Calculated properties

| Compound | Symmetry | Theory | Remark | Result |
|---|---|---|---|---|
| Sr2Sc2CAs2 | P-6m2 | PBEsol | - | cell volume V 173.8 Å³; number of atoms in the cell 7 |
| ScRhNiZn intermetallic | F$\bar{4}$3m | HISS | - | cell volume V 225.4 Å³; number of formula units Z 4; volume per atom 14.09 Å³ |
| InBr | Pm-3m | SCAN | - | cell volume (Z = 1) 62.70 Å³ |
| Pt3CuGa8 | Pm-3m | r2SCAN | - | unit cell volume (12 atoms) 203.6 Å³ |
| Cu$_{7}$Ag intermetallic | Fm$\bar{3}$m | HSE12s | - | cell volume (Z = 4) 414.2 Å³; volume per atom 12.95 Å³ |
| Mn$_{2}$CoNi$_{2}$ intermetallic | I4mm | PBEsol | doubtful | unit cell volume 103.4 Å³; number of atoms in the cell 10; volume per atom 10.34 Å³ |
| Rh$_{3}$Ge (rhodium germanide) | Pm$\bar{3}$m | r2SCAN+rVV10 | - | volume of the conventional unit cell (4 atoms) 54.88 Å³; volume per atom 13.72 Å³ |
| O1-nickel dioxide | - | r2SCAN+U+rVV10 | - | volume of the unit cell 28.89 Å³; number of formula units Z 1 |
| LaSc$_{3}$P$_{4}$ (lanthanum scandium phosphide) | Cmmm | MACE-MPA-0 (machine-learned potential) | - | cell volume V 334.3 Å³; number of formula units Z 2 |
| rocksalt gallium nitride | - | r2SCANh | - | volume of the unit cell 74.24 Å³; number of formula units Z 4 |
| rocksalt lanthanum phosphide | - | vdW-DF-cx | - | conventional cell volume (8 atoms) 215.3 Å³ |
| Cs$_{3}$Mn$_{2}$GeCl$_{9}$ | P6$_{3}$/mmc | r2SCAN+rVV10 | - | conventional cell volume (30 atoms) 827.4 Å³ |
| SrCaNb$_{2}$O$_{6}$ (strontium calcium niobium oxide) | P4/mmm | PBE | - | conventional cell volume 131.9 Å³; number of atoms in the cell 10; volume per atom 13.19 Å³ |
| Pd$_{2}$Sn$_{3}$ intermetallic | P6$_{3}$/mmc | PBEsol | - | cell volume V 211.5 Å³; number of atoms in the cell 10; volume per atom 21.15 Å³ |
| LiZrSe$_{2}$ (lithium zirconium selenide) | P$\bar{3}$m1 | r2SCAN+rVV10 | - | cell volume V 79.64 Å³; number of atoms in the cell 4 |
| LaSb (lanthanum antimonide) | P6$_{3}$/mmc | BLYP | - | unit cell volume (4 atoms) 153.4 Å³; volume per atom 38.34 Å³ |